First-principles data

Ti₅Ir₃ in P6₃/mcm by r2SCAN -> unit cell volume (16 atoms) 253.1 Å³, volume per atom 15.82 Å³